Calculations on C14H13CoNO7 (P-1) with r2SCAN+rVV10 yield an electron density-of-states effective mass of 2.9 mₑ, a Nc at room temperature of 1.2e+20 cm^-3, an E(next same-spin CB) − E(lowest CB) of 0.02 eV, an absolute energy difference between the majority- and minority-spin conduction band edges of 0.03 eV, a mdh* of 11 mₑ and a Nv at room temperature of 9.1e+20 cm^-3.

Calculations on monoclinic Na3CoF7 (Cm) with r2SCAN+U yield an electron density-of-states effective mass of 8.9 mₑ, a Nc at room temperature of 6.6e+20 cm^-3, an E(next same-spin CB) − E(lowest CB) of 0.93 eV, an absolute energy difference between the majority- and minority-spin conduction band edges of 0.64 eV, a mh* of 7.0 mₑ and a mdh* of 13 mₑ.